DFT results

## Hf2W2C3 in C2/m
DFT (PBEsol) results
volume of the unit cell: 175.0 Å³
number of atoms in the cell: 14